Computed values

Formula & Space group & System & Method & Result \\
\hline
LaUMoO6 & P-31c & - & r2SCAN+U shifted to the HSE06 gap & calculated absorption threshold measured from the band-gap energy 0.02 eV; optical absorption edge at 10 μm⁻¹ (direct transitions only) 2.53 eV; direct-transition absorption coefficient α(589 nm) 0.65 per μm; ideal PCE at 0.5 μm absorber thickness (direct transitions only) 23.2 % \\
ScTlFr2Cl6 & Fm-3m & - & PET-MAD-S 1.6+D3(BJ) (machine-learned potential) & B_0 22 GPa \\
Ga2CoLa3O9 & P-3m1 & - & HSE06 & calculated minimum direct band gap 4.11 eV; calculated E_g (with SOC) 4.10 eV \\
Mg3K4F10 & I4/mmm & - & HSE06 & calculated band gap E_g 9.08 eV \\
Sc5Ni4Ir & P4/mmm & - & r2SCAN & λ_dip (reflectance) 520 nm; R_min at the reflectivity dip 32 % \\
RuFeVSi & F-43m & - & r2SCAN with spin–orbit coupling & orbital moment of Ru for c-axis magnetisation 0.002 μB; orbital magnetic moment of ruthenium with spins along the a axis 0.002 μB \\
In3Ni6RbSb2 & P-3m1 & - & PBEsol & volumetric mass density 7.57 g cm⁻³; decomposition energy (negative if stable) 67 meV/atom; N(E_F) 0.71 per eV per atom \\
CdZn3Te4 & P-43m & (100) surface, ending in half a plane of Zn over 2 Te, from the bulk band edges & HSE06 & surface ionization energy 5.47 eV \\
CrWO3 & P21/c & - & r2SCAN+U & average phonon frequency of the Cr atoms 288 cm⁻¹; average phonon frequency of the W atoms 164 cm⁻¹; average phonon frequency of the O atoms 451 cm⁻¹ \\
rhombohedral GeTe(11-20)/rhombohedral RbErO2(10-14) & - & - & r2SCAN+rVV10 & ideal work of separation (W_sep) 0.57 J m⁻²; closest atomic contact across the interface 1.80 Å; interface dipole (ID) 2.29 eV \\
Sr5Nb4O15 & P-3c1 & - & r2SCAN & CBM effective mass 1.70 m_e \\
LiBa2GaS4 & P21/m & electrons & HSE06 with spin–orbit coupling & absolute Seebeck coefficient S(T = 600 K) at doping level N = 1e+18 cm⁻³ -493 μV/K; absolute Seebeck coefficient S(T = 600 K) at doping level N = 1e+19 cm⁻³ -298 μV/K; absolute Seebeck coefficient S(T = 600 K) at doping level N = 1e+20 cm⁻³ -124 μV/K \\